DFT results

Within GGA-PBEsol, Mg2 Mn2 S3 Te1 [#6] is found to have a cell volume V of 159.6 Å³ and a number of formula units Z of 1.
Within r2SCAN+rVV10, Ce1 K2 S4 Tl1 [#10] is found to have a cell volume V (8 atoms) of 212.7 Å³ and a volume per atom of 26.59 Å³.
Cu1 Li1 S1 [#63] was studied in GGA-PBEsol, where its cell volume V (Z = 4) equals 172.0 Å³.
Within r2SCAN+rVV10, P1 Te3 Y4 [#65] is found to have a cell volume V (16 atoms) of 439.7 Å³.